* Ti₃SiN [Cmcm, No. 63]: PET-MAD, by thermodynamic integration m.p. (universal ML force field) 2645 K, heat of fusion by a universal potential 233.5 kJ/mol, volume change on fusion calculated with a universal interatomic potential 9.5 %
* W₇Mo [Im3̄m, No. 229]: PET-MAD, by thermodynamic integration m.p. (universal ML force field) 3148 K, heat of fusion by a universal potential 450.4 kJ/mol, volume change on fusion calculated with a universal interatomic potential 6.0 %